| formula | symmetry | functional | result |
|---|---|---|---|
| C10H10ClNO4 | P21/m | r²SCAN+rVV10 shifted to the HSE06 gap | refractive index n at 26° from [100] (λ = 589 nm) 1.51; refractive index n for 589 nm light polarised at 27° to the c axis 1.88; refractive index n_b at 589 nm 1.96 |
| KVCl4 | I-4, tetragonal | r²SCAN+U+rVV10 shifted to the HSE06 gap | ordinary refractive index at 589 nm 1.77; index of refraction along c at a wavelength of 589 nm 1.75 |
| Pb2Cd(BO3)2 | C2/m, monoclinic | r²SCAN shifted to the HSE06 gap+SOC | refractive index n for 589 nm light polarised at 14° to the c axis 2.12; refractive index n_b at 589 nm 2.22; refractive index n at 15° from [100] (λ = 589 nm) 2.32 |
| Ba3CaSb2O9 | P-3m1 | r²SCAN shifted to the HSE06 gap | ordinary refractive index at 589 nm 2.00; index of refraction along c at a wavelength of 589 nm 2.01 |